DFT results

La<sub>2</sub>Rh<sub>2</sub>Pd, slab model of the (100) surface, about 9 Å thick, orientation given in the ordered crystal's axes, with lutetium in place of the outermost lanthanum by PBEsol => avg. NN distance r<sub>NN</sub> 2.689 Å, vertical height h between the lowest and highest atoms 7.064 Å, nearest-neighbour separation between a substitutional atom and the host film 2.747 Å
Pt2AuTe3 (space group P-3m1), (0001) surface, 5.1 Å film by r2SCAN => avg. NN distance r<sub>NN</sub> 2.665 Å, extent of the slab's atomic coordinates along the surface normal 2.762 Å, smallest interatomic separation 2.661 Å
InAl<sub>4</sub>P<sub>4</sub>Sb (space group R3m), at the lattice parameters of InAl<sub>4</sub>P<sub>4</sub>As by r2SCAN => avg. NN distance r<sub>NN</sub> 2.376 Å, mean Sb-site bond distance (CN = 4) 2.546 Å
MoReS<sub>2</sub>Te<sub>2</sub> (space group Cm), strained +2.4% in shear between [001] and [010] by r2SCAN+D3(BJ) => avg. NN distance r<sub>NN</sub> 2.485 Å, d<sub>min</sub>(Mo–first shell) 2.402 Å, longest Mo bond length in the first coordination shell 2.747 Å
In3GaAs2Bi2 (space group Pmm2), on the lattice of In3GaAs2Sb2 by r2SCAN => avg. NN distance r<sub>NN</sub> 2.622 Å, mean Bi-site bond distance (CN = 4) 2.788 Å
Sc3Pt2Al (space group Immm), (100) surface, 3.5 Å film by r2SCAN => avg. NN distance r<sub>NN</sub> 2.605 Å, extent of the slab's atomic coordinates along the surface normal 3.726 Å, smallest interatomic separation 2.513 Å
ScSe<sub>2</sub> (space group Pma2), at the lattice parameters of LaSe<sub>2</sub> by r2SCAN => avg. NN distance r<sub>NN</sub> 2.649 Å, mean Sc-site bond distance (CN = 9) 3.220 Å
RbSnSb (space group R3m), on the lattice of RbSnAs by r2SCAN => avg. NN distance r<sub>NN</sub> 3.068 Å, mean Sb-site bond distance (CN = 3) 2.819 Å
CaIr<sub>2</sub>O<sub>6</sub> (10-11) (space group P-31m), 13.2 Å slab by r2SCAN (remark: doubtful) => avg. NN distance r<sub>NN</sub> 1.964 Å, extent of the slab's atomic coordinates along the surface normal 12.14 Å, smallest interatomic separation 1.790 Å
Zr<sub>2</sub>N<sub>2</sub>O (space group Cmc2<sub>1</sub>), at the lattice parameters of Ti<sub>2</sub>N<sub>2</sub>O by PBEsol => avg. NN distance r<sub>NN</sub> 1.991 Å, mean Zr-site bond distance (CN = 4) 2.074 Å
Ti<sub>2</sub>TaNbCo<sub>4</sub>Al<sub>4</sub> (space group Cm), biaxially strained by +3% in the (001) plane, cell otherwise fixed by r2SCAN => avg. NN distance r<sub>NN</sub> 2.513 Å, d<sub>min</sub>(Ta–first shell) 2.644 Å, longest Ta bond length in the first coordination shell 3.019 Å
GeSn<sub>3</sub>S<sub>6</sub>Te<sub>2</sub> (space group P3m1), strained +3.38% in shear between [11-20] and [1-100] by r2SCAN+D3(BJ) => avg. NN distance r<sub>NN</sub> 2.584 Å, d<sub>min</sub>(Ge–first shell) 2.447 Å, longest Ge bond length in the first coordination shell 2.567 Å
coesite (silicon(IV) oxide), biaxially strained by +1% in the (010) plane, cell otherwise fixed by r2SCAN => avg. NN distance r<sub>NN</sub> 1.615 Å, d<sub>min</sub>(Si–first shell) 1.605 Å, longest Si bond length in the first coordination shell 1.625 Å
MnSbTe (space group P3m1), sheet, 1 layer by rVV10 => avg. NN distance r<sub>NN</sub> 2.704 Å, vertical height h between the lowest and highest atoms 3.575 Å, lattice parameter a 3.549 Å
hexagonal tungsten monocarbide (space group P-6m2), strained +4.5% in shear between [0001] and [11-20] by r2SCAN => avg. NN distance r<sub>NN</sub> 2.159 Å, d<sub>min</sub>(W–first shell) 2.159 Å, longest W bond length in the first coordination shell 2.243 Å
HfNbGaC (space group P-6m2), at the lattice parameters of TiNbGaC by r2SCAN => avg. NN distance r<sub>NN</sub> 2.325 Å, mean Hf-site bond distance (CN = 3) 2.192 Å
Ir6SiGe (space group I-42m), +2.25% uniaxial strain along [001], other dimensions held by r2SCAN => avg. NN distance r<sub>NN</sub> 2.504 Å, d<sub>min</sub>(Si–first shell) 2.452 Å, longest Si bond length in the first coordination shell 2.632 Å
La<sub>2</sub>Rh, slab model of the (11-20) surface, ~8 Å thick, outermost La replaced by Y by PBEsol => avg. NN distance r<sub>NN</sub> 2.672 Å, vertical height h between the lowest and highest atoms 6.028 Å, nearest-neighbour separation between a substitutional atom and the host film 2.653 Å
Sc<sub>3</sub>Pb<sub>7</sub> (space group Cmmm), at the lattice parameters of Gd<sub>3</sub>Pb<sub>7</sub> by PBEsol => avg. NN distance r<sub>NN</sub> 3.222 Å, mean Sc-site bond distance (CN = 12) 3.417 Å
Ni<sub>3</sub>Cu<sub>7</sub> (space group C2/m), biaxially strained by +3% in the (010) plane, cell otherwise fixed by r2SCAN => avg. NN distance r<sub>NN</sub> 2.534 Å, d<sub>min</sub>(Ni–first shell) 2.524 Å, longest Ni bond length in the first coordination shell 2.600 Å
MnSbS<sub>2</sub>Cl (010) (space group Pnma), 3.8 Å slab by r2SCAN (remark: not the ground state) => avg. NN distance r<sub>NN</sub> 2.385 Å, extent of the slab's atomic coordinates along the surface normal 2.701 Å, smallest interatomic separation 2.304 Å
Pt<sub>5</sub>Au (space group P4/mmm), biaxially strained by +2.4% in the (001) plane, cell otherwise fixed by r2SCAN => avg. NN distance r<sub>NN</sub> 2.815 Å, d<sub>min</sub>(Pt–first shell) 2.802 Å, longest Pt bond length in the first coordination shell 2.933 Å
RbScO<sub>2</sub> (110) (space group I-42d), 4.2 Å slab by HSE06 => avg. NN distance r<sub>NN</sub> 2.094 Å, extent of the slab's atomic coordinates along the surface normal 2.649 Å, smallest interatomic separation 1.823 Å
Ti<sub>3</sub>Cu<sub>2</sub>O (001) (space group P4<sub>1</sub>32), 6.6 Å slab by r2SCAN => avg. NN distance r<sub>NN</sub> 2.129 Å, extent of the slab's atomic coordinates along the surface normal 5.782 Å, smallest interatomic separation 1.896 Å